First-principles data

A15 Zr3Au (Pm-3n)
functional: r2SCAN meta-GGA
plasma frequency: 3.7 eV
⟨v_F²⟩^(1/2): 0.34 ×10⁶ m/s
logarithmic average phonon frequency ω_log: 14 meV
Allen–Dynes root-mean-square phonon frequency ω2: 16 meV
λ⟨ω²⟩: 170 meV²
phonon energy at which the cumulative electron-phonon coupling λ(ω) reaches half its total: 15 meV

cubic IrSr2 (Fm-3m, no. 225)
functional: PBEsol with spin–orbit coupling
plasma frequency: 3.4 eV
⟨v_F²⟩^(1/2): 0.35 ×10⁶ m/s
total DOS at the Fermi level (both spins): 1.08 per eV per atom
electron–phonon mass-enhancement parameter λ: 0.39
electron-phonon coupling parameter for transport: 0.37
median phonon energy weighted by α_tr²F(ω)/ω: 7.3 meV

orthorhombic AgY2S (Cmcm, no. 63)
functional: r2SCAN meta-GGA
plasma frequency along the a axis: 4.0 eV
ħω_p,b: 2.0 eV
c-axis plasma frequency: 3.9 eV

tetragonal PdTh2 (I4/mcm, no. 140)
functional: PBEsol with spin–orbit coupling
plasma frequency: 3.3 eV
⟨v_F²⟩^(1/2): 0.30 ×10⁶ m/s
total DOS at the Fermi level (both spins): 1.16 per eV per atom
electron–phonon mass-enhancement parameter λ: 0.66
electron-phonon coupling parameter for transport: 0.64
median phonon energy weighted by α_tr²F(ω)/ω: 8.6 meV

hexagonal Pt3NaB (P6/mmm, no. 191)
functional: r2SCAN meta-GGA
plasma frequency: 5.4 eV
⟨v_F²⟩^(1/2): 0.78 ×10⁶ m/s
logarithmic average phonon frequency ω_log: 13 meV
Allen–Dynes root-mean-square phonon frequency ω2: 26 meV
λ⟨ω²⟩: 140 meV²
phonon energy at which the cumulative electron-phonon coupling λ(ω) reaches half its total: 11 meV

orthorhombic Cu4Dy3Ge4 (Immm, no. 71)
functional: r2SCAN meta-GGA
plasma frequency along the a axis: 3.9 eV
ħω_p,b: 3.1 eV
c-axis plasma frequency: 2.6 eV

Zr3C (R-3m)
functional: r2SCAN meta-GGA
plasma frequency along the a axis: 3.5 eV
c-axis plasma frequency: 3.5 eV

orthorhombic Al5Ag2Sr (Immm, no. 71)
functional: r2SCAN meta-GGA
plasma frequency: 5.4 eV
⟨v_F²⟩^(1/2): 0.93 ×10⁶ m/s
total DOS at the Fermi level (both spins): 0.25 per eV per atom
electron–phonon mass-enhancement parameter λ: 0.34
electron-phonon coupling parameter for transport: 0.33
median phonon energy weighted by α_tr²F(ω)/ω: 18 meV

Ti4BN2 (Cmcm)
functional: r2SCAN meta-GGA
plasma frequency: 2.9 eV
⟨v_F²⟩^(1/2): 0.32 ×10⁶ m/s
logarithmic average phonon frequency ω_log: 35 meV
Allen–Dynes root-mean-square phonon frequency ω2: 44 meV
λ⟨ω²⟩: 610 meV²
phonon energy at which the cumulative electron-phonon coupling λ(ω) reaches half its total: 35 meV

hexagonal SnRhTb (P-62m, no. 189)
functional: r2SCAN meta-GGA
plasma frequency along the a axis: 2.7 eV
c-axis plasma frequency: 4.3 eV

tetragonal Ga3Rh2Ru (P4/mmm, no. 123)
functional: r2SCAN meta-GGA
plasma frequency: 4.8 eV
⟨v_F²⟩^(1/2): 0.68 ×10⁶ m/s
total DOS at the Fermi level (both spins): 0.26 per eV per atom
electron–phonon mass-enhancement parameter λ: 0.26
electron-phonon coupling parameter for transport: 0.22
median phonon energy weighted by α_tr²F(ω)/ω: 16 meV

low-temperature phase manganese bismuthide
functional: DFT (PBEsol)
ωp for majority-spin electrons: 4.8 eV
Fermi-level DOS of majority-spin electrons: 0.24 per eV per atom
majority-spin electron–phonon coupling constant λ: 0.36
transport e-ph coupling strength of majority-spin electrons: 0.38
ωp for minority-spin electrons: 1.9 eV
minority-spin DOS at EF: 0.23 per eV per atom

Sm2Pd2Pb (P4/mbm)
functional: r2SCAN meta-GGA
plasma frequency along the a axis: 3.5 eV
c-axis plasma frequency: 5.0 eV

tetragonal RhThSi3 (I4mm, no. 107)
functional: PBEsol with spin–orbit coupling
plasma frequency: 3.9 eV
⟨v_F²⟩^(1/2): 0.54 ×10⁶ m/s
total DOS at the Fermi level (both spins): 0.33 per eV per atom
electron–phonon mass-enhancement parameter λ: 0.37
electron-phonon coupling parameter for transport: 0.37
median phonon energy weighted by α_tr²F(ω)/ω: 18 meV

tetragonal SnNb2 (I4/mmm, no. 139)
functional: PBEsol with spin–orbit coupling
plasma frequency along the a axis: 3.8 eV
c-axis plasma frequency: 4.4 eV

tetragonal Ni4HoAs2 (P42/mnm, no. 136)
functional: r2SCAN meta-GGA
plasma frequency: 2.9 eV
⟨v_F²⟩^(1/2): 0.27 ×10⁶ m/s
total DOS at the Fermi level (both spins): 0.61 per eV per atom
electron–phonon mass-enhancement parameter λ: 0.25
electron-phonon coupling parameter for transport: 0.27
median phonon energy weighted by α_tr²F(ω)/ω: 18 meV

Sc2AsTe (R-3m)
functional: PBEsol with spin–orbit coupling
plasma frequency: 3.9 eV
⟨v_F²⟩^(1/2): 0.53 ×10⁶ m/s
logarithmic average phonon frequency ω_log: 19 meV
Allen–Dynes root-mean-square phonon frequency ω2: 22 meV
λ⟨ω²⟩: 120 meV²
phonon energy at which the cumulative electron-phonon coupling λ(ω) reaches half its total: 23 meV